| crystal | symmetry | functional | result |
|---|---|---|---|
| BaAuP | P63/mmc | r²SCAN+rVV10 | C11 136 GPa; C12 41.6 GPa; C13 41.5 GPa; C33 94.9 GPa; C44 35.7 GPa |
| Rb2CdP2Se6 | No. 14 | r²SCAN+rVV10 | C11 66.6 GPa; C12 10.1 GPa; C13 10.9 GPa; C22 33.1 GPa; C23 14.7 GPa; C33 25.0 GPa |
| Mg(NO3)3 | No. 9 | r²SCAN | C44 8.5 GPa; C55 9.2 GPa; C66 6.8 GPa; C15 -1.3 GPa; C25 -6.6 GPa; C35 -6.8 GPa |
| CaPtIrO6 | No. 163 | r²SCAN | C11 231 GPa; C12 124 GPa; C13 74.9 GPa; C33 103 GPa; C44 48.5 GPa; C15 7.5 GPa |